Computed values

Ba2BiSbO6(11-20) covered by InGaAs2(100) [zincblende (110)] by r²SCAN+rVV10 with HSE06 band edges -> Ev(film) - Ev(substrate) 1.18 eV, Ec(film) - Ec(substrate) -0.96 eV
F-43m InP(100) on P-4m2 InGaP2(001) [zincblende (100)], fit 4 by HSE (remark: not checked against measurements) -> Ev(film) - Ev(substrate) -0.01 eV, Ec(film) - Ec(substrate) -0.42 eV
AlInP2(100) [zincblende (110)] covered by GaP(110), lattice match 3 by HSE (remark: this method missed its lab check) -> Ev(film) - Ev(substrate) 0.10 eV, Ec(film) - Ec(substrate) 0.13 eV
CaF2(111) covered by BaAgP(0001) by r²SCAN+rVV10 with HSE06 band edges -> Ev(film) - Ev(substrate) 8.72 eV, Ec(film) - Ec(substrate) -0.04 eV
Pb2OClF(001) covered by hexagonal BN(0001) by r²SCAN+rVV10 with HSE06 band edges -> Ev(film) - Ev(substrate) 0.28 eV, Ec(film) - Ec(substrate) 2.47 eV
R-3 BaSnF6(10-10) on Pnna GeAsSe(001) by r²SCAN+rVV10 with HSE06 band edges -> Ev(film) - Ev(substrate) -5.09 eV, Ec(film) - Ec(substrate) 0.387 eV
MgSiAs2(101) covered by Sb2Se3(100) by r²SCAN+rVV10 with HSE06 band edges -> Ev(film) - Ev(substrate) -0.594 eV, Ec(film) - Ec(substrate) -1.01 eV
Li2Se(110) covered by RuAl2(001) by r²SCAN+rVV10 with HSE06 band edges -> Ev(film) - Ev(substrate) 2.65 eV, Ec(film) - Ec(substrate) -0.44 eV
Si3Ge(112) [diamond structure (110)] covered by InGaP2(100) [zincblende (110)], lattice match 2 by r²SCAN+rVV10 (remark: not checked against measurements) -> Ev(film) - Ev(substrate) -0.42 eV, Ec(film) - Ec(substrate) 0.51 eV
Rb2PtS2(001) covered by BaS(100) by r²SCAN+rVV10 with HSE06 band edges -> Ev(film) - Ev(substrate) -1.51 eV, Ec(film) - Ec(substrate) -0.859 eV
Imma SiB3(010) on I4/m Ba2CaWO6(112) by r²SCAN+rVV10 with HSE06 band edges -> Ev(film) - Ev(substrate) 2.06 eV, Ec(film) - Ec(substrate) 0.00604 eV
InAs(110) covered by AlInAs2(100) [zincblende (110)] by r²SCAN+rVV10 (remark: not checked against measurements) -> Ev(film) - Ev(substrate) -0.20 eV, Ec(film) - Ec(substrate) 0.90 eV
YCuS2(100) covered by La2O2S(01-11) by r²SCAN+rVV10 with HSE06 band edges -> Ev(film) - Ev(substrate) -1.25 eV, Ec(film) - Ec(substrate) 0.178 eV
BP(110) covered by Se(10-10) by r²SCAN+rVV10 with HSE06 band edges -> Ev(film) - Ev(substrate) 0.822 eV, Ec(film) - Ec(substrate) 0.447 eV
CaTe(100) covered by InGaAs2(100) [zincblende (110)] by r²SCAN+rVV10 with HSE06 band edges -> Ev(film) - Ev(substrate) 0.45 eV, Ec(film) - Ec(substrate) -1.02 eV
InGaP2(112) [zincblende (110)] covered by Bi2MoO6(100) by r²SCAN+rVV10 with HSE06 band edges -> Ev(film) - Ev(substrate) -2.33 eV, Ec(film) - Ec(substrate) -1.07 eV
CrN(100) covered by MgF2(100) by r²SCAN+rVV10 with HSE06 band edges -> Ev(film) - Ev(substrate) -7.20 eV, Ec(film) - Ec(substrate) 0.81 eV
BaSrTi2O6(110) [perovskite (100)] covered by TlCl(100) by r²SCAN+rVV10 with HSE06 band edges -> Ev(film) - Ev(substrate) 1.10 eV
InP(110) covered by Li3NbO4(110) by r²SCAN+rVV10 with HSE06 band edges -> Ev(film) - Ev(substrate) -2.63 eV, Ec(film) - Ec(substrate) 1.47 eV
cubic GaN(100) covered by SrS2(001) by r²SCAN+rVV10 with HSE06 band edges -> Ev(film) - Ev(substrate) 1.11 eV, Ec(film) - Ec(substrate) 0.49 eV
BeTe(110) covered by AgGaS2(101) by r²SCAN+rVV10 with HSE06 band edges -> Ev(film) - Ev(substrate) -0.926 eV, Ec(film) - Ec(substrate) -1.04 eV
monoclinic Ga2O3(100) covered by ThOTe(001) by r²SCAN+rVV10 with HSE06 band edges -> Ev(film) - Ev(substrate) 2.28 eV, Ec(film) - Ec(substrate) -1.35 eV
YNiSb(110) covered by Cu2ZnGeS4(110) by r²SCAN+rVV10 with HSE06 band edges -> Ev(film) - Ev(substrate) -0.81 eV, Ec(film) - Ec(substrate) 0.45 eV
Ama2 Sr2GeSe4(010) on Cmcm Ta3N5(001) by r²SCAN+rVV10 with HSE06 band edges -> Ev(film) - Ev(substrate) -0.297 eV, Ec(film) - Ec(substrate) 0.100 eV
Y2SiO5(20-1) covered by SiC2N4(110) by r²SCAN+rVV10 with HSE06 band edges -> Ev(film) - Ev(substrate) 0.14 eV, Ec(film) - Ec(substrate) -0.86 eV
P63mc CdS(10-10) on I4/mmm Nd2O2Te(101) by r²SCAN+rVV10 with HSE06 band edges (remark: 4f levels left out) -> Ev(film) - Ev(substrate) -1.62 eV, Ec(film) - Ec(substrate) -1.60 eV
Rb2ZnCl4(010) covered by HgCdTe2(112) [zincblende (110)] by r²SCAN+rVV10 with HSE06 band edges -> Ev(film) - Ev(substrate) 2.81 eV, Ec(film) - Ec(substrate) -2.72 eV
InS(101) covered by Zn2SnO4(101) [spinel (111)] by r²SCAN+rVV10 with HSE06 band edges -> Ev(film) - Ev(substrate) -1.91 eV, Ec(film) - Ec(substrate) -0.980 eV
Pm-3m KZnF3(110) on F-43m CdS(110) by r²SCAN+rVV10 with HSE06 band edges -> Ev(film) - Ev(substrate) -2.47 eV, Ec(film) - Ec(substrate) 1.80 eV
zinc-blende BN(110) covered by MgTe(11-20) by r²SCAN+rVV10 with HSE06 band edges -> Ev(film) - Ev(substrate) 2.04 eV, Ec(film) - Ec(substrate) -0.64 eV
rhombohedral BaTiO3(11-20) covered by Rb2Se(110) by r²SCAN+rVV10 with HSE06 band edges -> Ev(film) - Ev(substrate) 1.86 eV, Ec(film) - Ec(substrate) 0.83 eV
P-4m2 AlInAs2(112) [zincblende (110)] on I-42d AgInSe2(110), fit 2 by r²SCAN+rVV10 (remark: not checked against measurements) -> Ev(film) - Ev(substrate) 0.17 eV, Ec(film) - Ec(substrate) 0.95 eV